vdW-DF2 run on orthorhombic MnZnO3 [Cmcm] (remark: another spin order may be lower) finished: magnetic moment per formula unit = 2.99 μB
r2SCAN run on BaNiC2 [P4/mmm] finished: magnetic moment per formula unit = 0.00 μB
HSE06 run on CaAl12O19 [P63/mmc] finished: magnetic moment per formula unit = 0.00 μB
HSE06 run on cubic Mo2MgO4 [Fd-3m] finished: magnetic moment per formula unit = 0.00 μB
vdW-DF-cx run on Ta3Se2 [I4/mmm] finished: magnetic moment per formula unit = 0.00 μB
r2SCAN run on tetragonal Bi3AgRb [I4mm] finished: magnetic moment per formula unit = 0.00 μB
r2SCAN run on Pr3Ga5O12 [Ia-3d] (remark: 4f moments left out) finished: magnetic moment per formula unit = 0.00 μB
r²SCAN+rVV10 run on Pt7Te [Fm-3m] finished: magnetic moment per formula unit = 0.00 μB
r2SCAN run on Mg(ClO4)2 [P21/c] finished: magnetic moment per formula unit = 0.00 μB
r²SCAN+U+rVV10 run on orthorhombic Mn2BaO4 [Pbcm] finished: magnetic moment per formula unit = 2.00 μB
PBEsol+SOC run on Ru2Co2Ni [P2/m] (remark: another spin order may be lower) finished: magnetic moment per formula unit = 3.63 μB
r²SCAN+rVV10 run on HgAs2O6 [P-31m] finished: magnetic moment per formula unit = 0.00 μB
r²SCANh run on Ca3Al2O6 [I4/mmm] finished: magnetic moment per formula unit = 0.00 μB
r²SCAN+rVV10 run on tetragonal InZnCa4S4 [I4/mmm] finished: magnetic moment per formula unit = 0.00 μB
r²SCAN+U run on tetragonal FeCuLuSrO5 [P4mm] finished: magnetic moment per formula unit = 0.00 μB
r2SCAN run on hexagonal Ni2BaP4 [P6222] finished: magnetic moment per formula unit = 0.00 μB
r²SCANh run on triclinic SnMg15Ge8Si8N32 [P1] finished: magnetic moment per formula unit = 0.00 μB
PW91 run on Ru2CoPd [P4/mmm] (remark: doubtful; another spin order may be lower) finished: magnetic moment per formula unit = 1.60 μB
PBE run on CsBF4 [I41/amd] finished: magnetic moment per formula unit = 0.00 μB
r²SCAN+U run on rhombohedral MoSc3O6 [R-3] finished: magnetic moment per formula unit = 0.00 μB
r²SCAN+rVV10 run on wurtzite beryllium selenide [P63mc] finished: magnetic moment per formula unit = 0.00 μB
r2SCAN run on Y3ZnN [Pnma] finished: magnetic moment per formula unit = 0.00 μB
r²SCAN+D4 run on trigonal aurous chloride [P3221] finished: magnetic moment per formula unit = 0.00 μB
HISS run on rhombohedral GaV3O6 [R3] (remark: another spin order may be lower) finished: magnetic moment per formula unit = 6.0 μB
r2SCAN run on rhombohedral Ti3Na2Cl8 [R3m] finished: magnetic moment per formula unit = 0.00 μB
HSE06 run on orthorhombic Ni6CoFe [Cmcm] (remark: doubtful: the run may have ended in a false, metastable or unconverged electronic or spin state; another spin order may be lower) finished: magnetic moment per formula unit = 9.57 μB
PBE run on tetragonal Ca2Cs3H7 [I4/mmm] finished: magnetic moment per formula unit = 0.00 μB
r²SCAN+D4 run on rhombohedral CO2Cl2 [R-3m] finished: magnetic moment per formula unit = 0.00 μB
r2SCAN run on triclinic Al13Li12O26 [P-1] finished: magnetic moment per formula unit = 0.00 μB
r2SCAN run on tetragonal ZnLaSb2 [P4/nmm] finished: magnetic moment per formula unit = 0.00 μB
r2SCAN run on hexagonal AlPtHf [P-62c] finished: magnetic moment per formula unit = 0.00 μB
r2SCAN run on hexagonal silicon(IV) oxide [P61] finished: magnetic moment per formula unit = 0.00 μB